Computed values

At the r2SCAN meta-GGA level, Al₂AuTi₃ (Cmmm, No. 65) shows a hull distance of 0.0 meV atom⁻¹, an atomisation energy per atom of 4.61 eV/atom, an electronic DOS g(E_F) of 0.52 per eV per atom, a bare Sommerfeld coefficient of 7.38 mJ/(mol K²), a D_calc of 6.68 g/cm3 and a formation energy E_f calculated with spin–orbit coupling (SOC) of -0.519 eV/atom.